Q: What does PET-MAD-S 1.6+D3(BJ) (machine-learned potential) give for a sheet of Hf2SnS4Se2 (space group Cm) (1L)?
A: The energy of cleavage is 0.31 J m⁻².

Task: estimate the r2SCAN result for Mn3Al (space group I4/mmm).
Answer: magnetic moment 0.51 μB/atom

Task: estimate the r2SCAN result for La3Ni4Si4 (space group Immm).
Answer: free-carrier plasma frequency 3.3 eV, rms Fermi velocity √⟨v_F²⟩ 0.32 ×10⁶ m/s, total DOS at the Fermi level (both spins) 0.73 per eV per atom, λ_ep 0.61, electron-phonon coupling parameter for transport 0.65 and energy below which phonons contribute 50% of the transport coupling constant λ_tr 13 meV

In the lab, Ga2S3 (Cc) shows a cohesive energy of 3.92 eV per atom (heats of formation). In the lab, Ga2S3 (β) shows a density of 3.63 g/cm³ (300 K).
Q: What does r2SCAN+rVV10 give for digallium trisulfide (Ga2S3) (space group Cmc21)?
A: The distance to the convex hull is 65 meV atom⁻¹, the cohesion energy is 3.81 eV per atom and the density is 3.91 g/cm³.

Q: What does r2SCAN+rVV10 give for InCSO3F3 (space group P-1)?
A: The electron DOS effective mass is 2.3 m_0, the N_C (300 K) is 9e+19 cm^-3, the energy of the next conduction band above the lowest one is 0.01 eV, the hole effective mass is 5.8 m_0, the hole density-of-states effective mass is 5.6 m_0 and the VB effective density of states at room temperature is 3.3e+20 cm^-3.

Task: estimate the r2SCAN+rVV10 result for C13H17NO3 (space group P-1).
Answer: ⟨q_Bader⟩(C) 0.22 e, ⟨q_Bader⟩(H) 0.11 e, ⟨q_Bader⟩(O) -1.22 e and ⟨q_Bader⟩(N) -1.17 e

Q: What does r2SCAN + SOC give for CoNi6Rh (space group P4/mmm)?
A: The orbital magnetic moment of cobalt with spins along c is 0.077 μB and the orbital magnetic moment of cobalt with spins along the a axis is 0.079 μB.

Task: estimate the r2SCAN result for Sr2Ir4CuSb3 (space group P-4m2) (remark: doubtful).
Answer: volume per atom 20.9 A^3/atom

Task: estimate the rVV10 result for C7H6Cl4N2O2 (space group Cc) (at 2 GPa).
Answer: effective mass of electrons 2.79 m_0

Task: estimate the r2SCAN result for AlTiN2 (space group P4/mmm).
Answer: vibrational contribution to the free energy at 50 K 79 meV atom⁻¹, vibrational contribution to the free energy at 100 K 79 meV atom⁻¹, vibrational contribution to the free energy at 200 K 74 meV atom⁻¹, vibrational contribution to the free energy at 298 K 64 meV atom⁻¹, vibrational contribution to the free energy at 600 K -2 meV atom⁻¹ and vibrational contribution to the free energy at 1000 K -144 meV atom⁻¹

Task: estimate the HSE06 result for interstitial O next to interstitial O in HfZrO4 (space group Pc) (an ordered alloy) (remark: O_i–O_i(-4) may not be converged).
Answer: (0/-4) charge transition level above the VBM 2.19 eV and (0/-4) charge transition level below the CBM 3.39 eV

Q: What does PBEsol give for BaRhGa3 (space group I4mm)?
A: The lowest zone-center optical phonon frequency (negative if imaginary) is 73.96 1/cm, the phonon resistivity ρ_ph perpendicular to c at room temperature is 27.88 uOhm cm, the phonon-limited resistivity along the c axis at room temperature is 54.78 uOhm cm, the λ is 0.693 and the electron mean free path at room temperature is 4.351 nm.

Task: estimate the r2SCAN result for RaEuHfZrO6 (space group F-43m).
Answer: magnetisation μ_0M 0.56 T

Q: What does r2SCAN give for MgCu4Sn (space group F-43m)?
A: The dω/dP of the highest-frequency phonon is 5.8 cm-1/GPa, the Grüneisen constant of the highest-frequency vibration is 2.18, the minimum phonon Gruneisen parameter with a low-frequency cutoff of 50 cm-1 is 0.9 and the B_0 is 116 GPa.

Q: What does Boltzmann equation in r2SCAN give for AgCuInGaTe4 (space group I-4)?
A: The coherence fraction κ_C/(κ_P + κ_C) at room temperature from r2SCAN BTE calculations is 2.00 %, the r2SCAN anisotropy ratio (max/min) of the lattice thermal conductivity κ_L at room temperature is 1.07, the lattice thermal conductivity along the least conductive direction at room temperature (r2SCAN) is 3.47 W/(m K), the mean phonon Γ/ω (r2SCAN, 300 K) is 2.1 % and the average lattice thermal conductivity at room temperature from the Boltzmann transport equation with r2SCAN is 3.64 W/(m K).

Q: What does r2SCAN+rVV10 give for SnNbI6 (space group C2/m)?
A: The distance to the convex hull is 59 meV atom⁻¹, the cohesion energy is 2.87 eV per atom, the density is 4.85 g/cm³ and the formation energy per atom including spin-orbit coupling is -0.482 eV per atom.